DFT results

At the HSE06 level, Co2 Nb1 Si4 Ti1 (space group P-4m2) (remark: doubtful: it includes the strain energy of another functional's geometry) shows an energy of formation of -0.3 eV per atom. At the r²SCAN level, silver metaborate (AgBO2) (space group C2/m) (remark: elastically unstable) shows an elastic constant (C44) of 6.1 GPa, an elastic constant (C55) of 56.0 GPa, an elastic constant (C66) of 4.4 GPa, an elastic constant (C15) of 34.9 GPa, an elastic constant (C25) of 11.1 GPa and an elastic constant (C35) of 60.6 GPa. According to PBEsol, Ga4 La5 (space group C2/m) (at the lattice parameters of La5Si4) has a density of states within about 0.2 eV of the Fermi level of 0.911 states/eV per atom. At the HSE06 + SOC level, electrons in Ba(PF6)2 (space group P-4m2) shows a highest power factor over relaxation time (300 K) of 3.3 ×10¹⁰ W/(m K² s), a highest power factor over relaxation time (600 K) of 9.2 ×10¹⁰ W/(m K² s) and a highest power factor over relaxation time (900 K) of 16 ×10¹⁰ W/(m K² s). At the r2SCAN+rVV10 level, As2 Bi1 La6 S3 (space group C2/m) shows an interband ε2 (0.5 eV) of 20, an interband ε2 (0.75 eV) of 5.8, an interband ε2 (1 eV) of 2.7, an interband ε2 (1.25 eV) of 1.6, an interband ε2 (1.5 eV) of 1.5 and an interband ε2 (2 eV) of 3.7. At the r²SCAN level, Ca2Zn15Ga2 (space group R-3m) shows an energy of formation of -0.2 eV per atom. At the r2SCAN+U+rVV10 level, Co1 O4 Te1 (space group P2/m) (temp. 300 K) shows a median speed (heat carriers along the worst direction) of 1.3 km/s and a median lifetime (heat carriers along the worst direction) of 23 ps. According to BEEF-vdW, BaSnRhGe2 (space group Fmm2) has a density of states within about 0.4 eV of the Fermi level of 0.455 states/eV per atom.